First-principles data

| formula | symmetry | method | net magnetization [μB per atom] |
|---|---|---|---|
| VPd₈In₂ | C2/m | r2SCAN meta-GGA | 0.00 |